Computed values

Formula  Symmetry  System  Functional  Remark  Result  experimental value
tetragonal francium gold bromide (Fr2AuBr7)  I4/mmm  -  r2SCAN+rVV10 shifted to the HSE06 gap  -  calculated absorption onset energy minus bandgap 0.09 eV; direct-transition absorption onset at α = 10 × 10⁴ cm⁻¹ 2.11 eV; coefficient of direct absorption for 589 nm light 9.6 per μm; photovoltaic efficiency limit of a 0.5 μm film from direct optical transitions 20.9 %  -
rhombohedral platinum(IV) sulfide  R-3m  -  r2SCAN + SOC  The undoped crystal's own electrons and holes change the coefficient by 10 μV/K or more up to 10¹⁸ per cm³ at 900 K, and the second set's often at heavier doping and lower temperature too. Those values hang on the gap, and on giving electrons and holes the same relaxation time. r2SCAN usually makes a gap too narrow. HSE06 gives these bands a gap of 2.11 eV  intrinsic Seebeck coefficient at 900 K with DOS scattering -744 uV/K  -
monoclinic strontium bismuth molybdenum oxide (SrBi2Mo4O16)  C2/c  -  r2SCAN meta-GGA  -  elastic constant C46 3.3 GPa  -
hexagonal barium nickel telluride (Ba3NiTe4)  P-6m2  -  r2SCAN meta-GGA  -  magnetic moment 0.00 μ_B/atom  -
Sc12Ni5In  Immm  -  the RPA on formation and cohesion (on r2SCAN's orbitals)  from fcc In  compound formation energy from RPA total energies -0.36 eV/atom  -
orthorhombic Hf2Ni2Cu intermetallic  Immm  -  r2SCAN meta-GGA  -  volume 15.1 Å³ per atom  -
rhombohedral lanthanum molybdenum nitride (LaMoN3)  R3c  -  r2SCAN + SOC  The undoped crystal's own electrons and holes change the coefficient by 10 μV/K or more up to 10¹⁸ per cm³ at 900 K, and the second set's often at heavier doping and lower temperature too. Those values hang on the gap, and on giving electrons and holes the same relaxation time. r2SCAN usually makes a gap too narrow. HSE06 gives these bands a gap of 1.91 eV  thermopower S (undoped, T = 900 K) -170 uV/K  -
monoclinic lithium iron chromium oxide (Li4FeCr3O8)  C2/m  -  HSE06 hybrid DFT  -  size of the largest magnetic moment inside any iron atomic sphere 4.01 μ_B; size of the largest magnetic moment inside any chromium atomic sphere 2.46 μ_B; size of the largest magnetic moment inside any oxygen atomic sphere 0.11 μ_B  -
orthorhombic Mg14ZnAl intermetallic  Amm2  -  r2SCAN meta-GGA  -  ħω_p (intraband, unscreened) 6.13 eV; smallest principal Drude plasma energy ħω_p 6.04 eV; first (lowest) plasmon energy 11.28 eV; localised surface plasmon Q factor (−ε1/ε2) for 633 nm light 3.0; solar energy absorption of an opaque layer 11 %; daylight transmittance of a 10 nm film 21 %  -
M'-type lutetium tantalate  -  tantalum-site titanium (TiTa)  HSE06 hybrid DFT  further charges may be stable  (+/-) defect level above the top of the valence band 1.06 eV; (+/-) defect level below the bottom of the conduction band 4.69 eV; (-/2-) defect level above the top of the valence band 5.07 eV; (-/2-) defect level below the bottom of the conduction band 0.68 eV  -
orthorhombic magnesium platinum oxide (MgPt3O6)  Cmmm  -  AFQMC on cohesion (against r2SCAN)  -  auxiliary-field quantum Monte Carlo correction to the cohesive energy -0.03 eV/atom  -
Ti3SeS5  P31m  -  rVV10  -  E_f -1.38 eV/atom  -
monoclinic rubidium cobalt scandium sulfide (RbCoScS3)  P21/m  -  r2SCAN meta-GGA  -  VB1–VB2 splitting in the spin channel of the VBM 0.00 eV  -
hexagonal lead fluoride (Pb2F3)  P63/mmc  -  r2SCAN+rVV10  -  calculated band gap Eg 0.00 eV  -
alpha-zinc metaphosphate  -  -  HSE06 hybrid DFT  -  calculated minimum direct energy gap 7.13 eV; bandgap calculated with spin–orbit coupling (SOC) 7.08 eV  -
NdCuW2O8  P-1  holes  r2SCAN + SOC  The undoped crystal's own electrons and holes change the coefficient by 10 μV/K or more up to 10¹⁸ per cm³ at 900 K, and the second set's often at heavier doping and lower temperature too. Those values hang on the gap, and on giving electrons and holes the same relaxation time. r2SCAN usually makes a gap too narrow. In the DFT code and without spin-orbit coupling, HSE06 gives these bands a gap of 2.52 eV  thermopower at 900 K for a doping level of 1e+18 cm⁻³ 690 uV/K; thermopower at 900 K for a doping level of 1e+19 cm⁻³ 582 uV/K; thermopower at 900 K for a doping level of 1e+20 cm⁻³ 384 uV/K; thermopower at 900 K for a doping level of 1e+21 cm⁻³ 185 uV/K  -
triclinic B3CuLi3O7  P-1  -  r2SCAN+U  -  magnetic moment 0.00 μ_B/atom  -
hexagonal Y3Mg3Pd2Zn intermetallic  P-62m  -  r2SCAN meta-GGA  -  interband ε2 at 0.5 eV 83; interband ε2 at 0.75 eV 56; interband ε2 at 1 eV 35; interband ε2 at 1.25 eV 25; interband ε2 at 1.5 eV 20; interband ε2 at 2 eV 17  -
SrCaZnP2  Cmc21  -  r2SCAN meta-GGA  -  ε(0) 15.6  -
orthorhombic zinc tellurite  Pnma  -  r2SCAN meta-GGA  -  electron mass parallel to the a-axis 0.98 mₑ; electron mass parallel to the b-axis 1.1 mₑ; electron effective mass along c 1.2 mₑ  -
LaIrPdGe2  P4/nmm  -  r2SCAN meta-GGA  -  La 5d PDOS per atom integrated over occupied states 2.1; barycentre of the filled part of the La 5d band referenced to the Fermi energy -2.82 eV; La 4f PDOS per atom integrated over occupied states 0.2; barycentre of the filled part of the La 4f band referenced to the Fermi energy -2.12 eV; Ir 5d PDOS per atom integrated over occupied states 8.0; barycentre of the filled part of the Ir 5d band referenced to the Fermi energy -3.16 eV  -
tetragonal Ir2PdGa3 intermetallic  P4/mmm  +4.5% [100]/[001] shear strain  MACE-MPA-0 (machine-learned potential)  -  strain energy per atom 4.331 meV per atom; stress in shear 2.150 GPa  -
tetragonal Sr2Pd3AuGa4 intermetallic  P-4m2  gallium-site zinc (ZnGa) (site 1 of 3), 1 out of 16  DFT (PBEsol)  -  mean density of states in a window of roughly ±0.4 eV centred on EF 0.501 states/eV per atom  -
monoclinic calcium yttrium aluminum oxide (CaYAl3O7)  P21  -  r2SCAN meta-GGA  -  elastic constant C11 222 GPa; elastic constant C12 67.5 GPa; elastic constant C13 71.0 GPa; elastic constant C22 208 GPa; elastic constant C23 94.4 GPa; elastic constant C33 211 GPa  -
SrAs2O6  P-31m  Cl on O's site  DD-RSH-CAM  further charges may be stable  (+/-) defect level above the top of the valence band 5.93 eV; (+/-) defect level below the bottom of the conduction band 1.67 eV  -
Ca2Pb  Pnma  -  HSE06 hybrid DFT  -  calculated band gap Eg 0.37 eV  band gap = 0.46 eV (PbCl2 type)
trigonal rhenium gold bismuth antimonide (ReAu5Bi6Sb6)  P-3  -  r2SCAN meta-GGA  -  volume 26.4 Å³ per atom  -
Ca2Pd3ZnSn4  P-4m2  -  r2SCAN meta-GGA  -  electronic density of states N(EF) with SO coupling 0.42 per eV per atom  -
monoclinic cesium zinc vanadium chloride (CsZnVCl6)  C2  -  r2SCAN+U+rVV10 shifted to the HSE06 gap  -  direct-transition absorption onset at α = 1 × 10⁴ cm⁻¹ 3.13 eV; calculated absorption onset energy minus bandgap 0.11 eV; coefficient of direct absorption for 589 nm light 0.00 per μm; photovoltaic efficiency limit of a 0.5 μm film from direct optical transitions 1.0 %  -
tetragonal LaMgO6RaRu  I-4  -  r2SCAN meta-GGA  -  average Bader volume of Ra 22.1 Å3; average Bader volume of La 18.6 Å3; average Bader volume of Mg 4.6 Å3; average Bader volume of Ru 9.7 Å3; average Bader volume of O 12.5 Å3  -
trigonal indium gallium vanadium fluoride (InGaVF6)  P312  -  r2SCAN+U and HSE06  -  largest ωLO among the polar modes 520 cm^-1  -
rhombohedral Fr2O12Po3Ta  R-3m  -  r2SCAN meta-GGA  -  first-neighbor distance r(Ta–O) 1.98 angstrom; first-neighbor distance r(Po–O) 2.05 angstrom; first-neighbor distance r(Fr–O) 3.29 angstrom  -